Calculated properties

crystal & space group & theory & remark & result \\
\hline
ZnN$_4$H$_8$Te & No. 4 & r2SCAN+rVV10 & - & volume of the conventional unit cell (Z = 4) 578.5 Å³ \\
Ba$_2$MgAu & No. 160 & PET-OMat-S (machine-learned potential) & - & volume of the conventional unit cell (hexagonal axes) 535.8 Å³; number of formula units Z 3; volume per atom 44.65 Å³ \\
LiY$_2$O$_2$N & No. 160 & r2SCAN+rVV10 & - & volume of the conventional unit cell (hexagonal axes, Z = 3) 244.8 Å³ \\
Mg$_4$La$_4$BiSb$_3$O$_2$ & No. 38 & DFT (r2SCAN) & - & volume of the conventional unit cell 664.3 Å³; number of atoms in the cell 28 \\
Ni3Cu2Zn3 & Immm & DFT (r2SCAN) & - & volume of the conventional unit cell (16 atoms) 185.0 Å³ \\
C$_{10}$H$_6$Se$_2$ & No. 2 & r2SCAN+rVV10 & - & volume of the conventional unit cell (Z = 2) 415.7 Å³ \\
Na2LiInI4 & I4/mmm & hybrid DFT (HSE06) & - & volume of the conventional unit cell 566.5 Å³; number of formula units Z 2 \\
GdAgSi & P-62m & MACE-MPA-0 (machine-learned potential) & - & volume of the conventional unit cell 186.5 Å³; number of formula units Z 3 \\
Zr$_3$Ni$_4$Ge$_4$ & No. 71 & DFT-PBEsol & - & volume of the conventional unit cell 323.9 Å³; number of atoms in the cell 22 \\
ilmenite-type TlSbO$_3$ & No. 148 & vdW-DF-cx & - & volume of the conventional unit cell (hexagonal axes) 530.7 Å³; number of atoms in the cell 30 \\
Au$_7$Co & No. 225 & DFT (r2SCAN) & not the ground state & volume of the conventional unit cell (Z = 4) 544.5 Å³; volume per atom 17.02 Å³ \\
LiAlSi$_2$O$_6$ & No. 42 & DFT (r2SCAN) & - & volume of the conventional unit cell (Z = 8) 1310 Å³; volume per atom 16.38 Å³ \\
CoIrGe$_2$Si$_2$ & No. 166 & RPBE & - & volume of the conventional unit cell (hexagonal axes) 284.8 Å³; number of formula units Z 3; volume per atom 15.82 Å³ \\
neodymium iron garnet (Nd$_3$Fe$_5$O$_{12}$) & - & r2SCAN+U & - & volume of the conventional unit cell 2021 Å³; number of atoms in the cell 160; volume per atom 12.63 Å³ \\
HfPt$_2$Ni & No. 139 & PET-OMat-S (machine-learned potential) & - & volume of the conventional unit cell (Z = 2) 123.1 Å³ \\
Zr$_2$CN$_4$ & No. 164 & DFT-PBEsol & - & volume of the conventional unit cell (7 atoms) 86.43 Å³ \\
Be$_2$Ga$_4$Sn$_2$SiO$_{14}$ & No. 1 & hybrid DFT (HSE06) & - & volume of the conventional unit cell (23 atoms) 219.9 Å³; volume per atom 9.560 Å³ \\
TiTaGe & No. 129 & DFT-PBEsol & - & volume of the conventional unit cell 100.2 Å³; number of atoms in the cell 6 \\
double perovskite Ca₂CoReO₆ & - & DFT-PBE & - & volume of the conventional unit cell (Z = 2) 232.4 Å³ \\
potassium vanadium antimonide (KV$_3$Sb$_5$) & No. 191 & r2SCAN+rVV10 & - & volume of the conventional unit cell 232.0 Å³; number of atoms in the cell 9; volume per atom 25.78 Å³ \\
ZrCu$_2$Al & No. 194 & MACE-MPA-0 (machine-learned potential) & - & volume of the conventional unit cell 125.1 Å³; number of formula units Z 2; volume per atom 15.64 Å³ \\
Ba$_6$Ta$_2$O$_{11}$ & No. 8 & DFT (r2SCAN) & - & volume of the conventional unit cell 683.2 Å³; number of atoms in the cell 38; volume per atom 17.98 Å³ \\
Mo2RuNiSi2 & F-43m & MACE-MPA-0 (machine-learned potential) & - & volume of the conventional unit cell 1499 Å³; number of atoms in the cell 96 \\
ZrMnRu$_2$ & No. 225 & DFT (r2SCAN) & - & volume of the conventional unit cell (Z = 4) 248.3 Å³ \\